Computed values

- VHBr4 (C2/c, monoclinic): r2SCAN+U+rVV10 mean V spin moment together with the spin it induces in its surroundings 2 μ_B
- AcFe2RhO8 (P2/m, monoclinic): r2SCAN+U mean Fe spin moment together with the spin it induces in its surroundings 4 μ_B
- CrSeS (P-3m1): r²SCAN mean Cr spin moment together with the spin it induces in its surroundings 1.49 μ_B
- TiK3Br6 (P21/c, monoclinic): r2SCAN+U+rVV10 mean Ti spin moment together with the spin it induces in its surroundings 1 μ_B
- CrPdBa2O6 (P-3m1, trigonal): r²SCAN mean Cr spin moment together with the spin it induces in its surroundings 2 μ_B
- VZnEu2O2Se2 (P3m1, trigonal): r2SCAN+U mean V spin moment together with the spin it induces in its surroundings 2.95 μ_B
- MnCoMg14O16 (P4/mmm, tetragonal): r²SCAN mean Co spin moment together with the spin it induces in its surroundings 2.94 μ_B, mean Mn spin moment together with the spin it induces in its surroundings 4.95 μ_B
- TcNa3O4 (P2/c, monoclinic): r²SCAN mean Tc spin moment together with the spin it induces in its surroundings 2 μ_B
- Ba2Gd(CO3)2F3 (Pbcn): r²SCAN mean Gd spin moment together with the spin it induces in its surroundings 7 μ_B
- NbVIr2 (P4/mmm): r²SCAN (remark: With all its spins parallel, the crystal lies 9.3 meV per spin above this order in r2SCAN, which is far more than in the model. So its spins don't follow the model, and none of these values can be relied on) mean V spin moment together with the spin it induces in its surroundings 0.89 μ_B
- SrNi2(PO4)2 (R-3): r2SCAN+U mean Ni spin moment together with the spin it induces in its surroundings 2 μ_B
- infinite-layer CuSrO2 (P4/mmm, tetragonal): r²SCAN (remark: The state that began with all its spins parallel has lost its moments, and lies 29 meV per spin above this order in r2SCAN, which is far less than parallel spins do in the model. So its spins don't follow the model, and none of these values can be relied on) mean Cu spin moment together with the spin it induces in its surroundings 0.54 μ_B